First-principles data

compound	space group	functional	total magnetic moment per atom [μB per atom]
SrCu2Ga2	I4/mmm	r²SCAN	0.0
Al$_{3}$O$_{3}$(PO$_{4}$)	R3m, No. 160	GGA-PBE	0.0